Simulation summary

formula	symmetry	method	real part of the dielectric function at 633 nm	Im(ε) at 633 nm
Mn4Ti5Mg	P4/mmm, no. 123	r²SCAN	7.2	24
La2Pd4Ga3Al	P-4m2	r²SCAN	-7.2	14
Ru2MgP2	I4/mmm, no. 139	r²SCAN	7.1	12
SnZn3Au4La2	P-4m2, no. 115	r²SCAN	-12	18
CuNiSr2N	P4/mmm, no. 123	r²SCAN	1.2	11
Tl3AsPo3	R3m, no. 160	r2SCAN+rVV10	14	16
V6HfGe6	P6/mmm, no. 191	r²SCAN	3.9	19
Pd2CaSrP2	P-3m1, no. 164	r²SCAN	-0.86	12
CaIrAs	Cmcm	r²SCAN	-5.6	21
GaZn2Co5B2	P4/mbm, no. 127	r²SCAN	-1.6	18
In5Mg6Ge	P2/m, no. 10	r²SCAN	-16	22
Sc2MgCSb	P4/mmm	r²SCAN	8.0	11
Zn5Rh2Ba	Immm, no. 71	r²SCAN	-9.7	14
La4RuPd2	C2/m	r²SCAN	-1.9	20
Ir6MoTa	P4/mmm, no. 123	r²SCAN	6.8	42
Pt2NiMg	I4/mmm, no. 139	r²SCAN	-5.5	22
Ag2Pd3Y3	P63/mcm, no. 193	r²SCAN	-8.2	11
LaNiCuZn	R3m	r²SCAN	-6.4	17
Rh3Mg3Sc	Cmmm, no. 65	r²SCAN	-1.2	17
IrNb2B2	Immm, no. 71	r²SCAN	0.11	25
Ga2RhTi3	P4/mmm, no. 123	r²SCAN	3.1	23
AlPt4Y2Si3	P-4m2, no. 115	r²SCAN	-4.6	11
In4Ag2PtBa	R-3m, no. 166	r²SCAN	-6.9	22
LaMgPdGa2	Imm2	r²SCAN	-5.5	21
Sn2PdSrSi	I4mm, no. 107	r²SCAN	7.1	19
BaZrSe3	C2221	r2SCAN+rVV10	10	2.5
ScGeO	P4/nmm, no. 129	r²SCAN	-7.5	19
TiLa3P5	P63/mcm, no. 193	r²SCAN	9.5	16
Zn2HfLa	P4/mmm, no. 123	r²SCAN	-0.63	19
GaPd2Ba2	C2/c, no. 15	r²SCAN	-3.9	15
ZnZr4C2Sb	P-6m2, no. 187	r²SCAN	-6.6	14
Ni3RhGe2	Pmc21	r²SCAN	1.8	22